Calculated properties

According to PET-OMat-S (machine-learned potential), Ru2CaAs2 (space group I4/mmm, #139) has a cell volume of 185.7 Å³ and a number of atoms in the cell of 10. According to HSEsol, ZnAlAsS (space group R3m) has a cell volume (hexagonal axes, Z = 3) of 251.3 Å³. At the r²SCAN+D3 level, B2 AgLa shows a cell volume of 54.30 Å³ and a number of formula units Z of 1. According to vdW-DF-cx, GaLuTe3 (space group Cmc21, #36) has a cell volume of 655.4 Å³ and a number of formula units Z of 4. According to DFT-r2SCAN, Ti6HgB8C (space group R3m) has a cell volume (hexagonal axes, Z = 3) of 481.0 Å³. According to DFT-PBEsol, Co3Ni5 (space group P4/mmm) has a cell volume of 82.94 Å³ and a number of formula units Z of 1. According to DFT-r2SCAN, Cs2MnF2Cl4 (space group I4/mmm) has a cell volume (18 atoms) of 497.6 Å³. At the DFT-PBEsol level, Rh2AgCu3 (space group Pm) shows a cell volume (6 atoms) of 78.40 Å³. At the DFT-r2SCAN level, Ir9LaSr2 (space group R-3m, #166) shows a cell volume (hexagonal axes, 36 atoms) of 668.5 Å³. According to PET-OMAD-S+D3(BJ) (machine-learned potential), B2Al2P3As (space group Amm2) has a cell volume of 253.1 Å³ and a number of atoms in the cell of 16. According to DFT-r2SCAN, Al3PtTi2 (space group Cmmm, #65) has a cell volume of 184.2 Å³ and a number of atoms in the cell of 12. At the GFN1-xTB (tight binding) level, GeSi2 (space group P-3m1) shows a cell volume (6 atoms) of 136.7 Å³. At the DFT-r2SCAN level, BaSeP2O8 (space group C2/m, #12) shows a cell volume of 332.1 Å³ and a number of atoms in the cell of 24. At the DFT-r2SCAN level, IrGaO4 (space group I41md, #109) shows a cell volume (Z = 4) of 247.4 Å³ and a volume per atom of 10.31 Å³. At the DFT-r2SCAN level, Ba2AsO4F (space group C2/m, #12) shows a cell volume of 543.4 Å³ and a number of atoms in the cell of 32. At the r²SCAN+rVV10 level, VCrRh10 (space group Cm) shows a cell volume of 319.4 Å³ and a number of atoms in the cell of 24.